Computed values

compound	method	result
hexagonal Sm(0001)/hexagonal MoS₂(0001)	r²SCAN+rVV10	shortest nearest-neighbour distance across the interface 2.77 Å; potential step due to the interface dipole -1.47 eV
hexagonal NbN(101̄0)/tetragonal Cu₂ZnSnSe₄(100)	r²SCAN+rVV10	shortest nearest-neighbour distance across the interface 3.22 Å; potential step due to the interface dipole 0.26 eV
orthorhombic Gd₃NbO₇(100)/cubic GeTe(110)	r²SCAN+rVV10	shortest nearest-neighbour distance across the interface 1.84 Å
cubic Ag(111)/cubic PbF₂(111), fit 3	r²SCAN+rVV10	shortest nearest-neighbour distance across the interface 2.59 Å; potential step due to the interface dipole 0.463 eV
Fddd TiSi2(111) on F-43m CdTe(110)	r²SCAN+rVV10	shortest nearest-neighbour distance across the interface 2.56 Å; potential step due to the interface dipole 0.20 eV
rhombohedral BiAlO₃(112̄0)/cubic Si(110)	r²SCAN+rVV10	shortest nearest-neighbour distance across the interface 1.67 Å
cubic TiC(100)/cubic Ca₃PN(110)	r²SCAN+rVV10	shortest nearest-neighbour distance across the interface 2.64 Å; potential step due to the interface dipole 2.36 eV
cubic Pt(111)/cubic Li₃Sb(111)	r²SCAN+rVV10	shortest nearest-neighbour distance across the interface 2.36 Å; potential step due to the interface dipole 2.61 eV